Computed values

compound, space group, case, functional, surface energy γ [J/m2]
Th₂CuAl, Amm2, (015) slab, DFT (r2SCAN), 1.23
BiGaO₄, Cmmm, (010) slab, DFT (r2SCAN), 0.69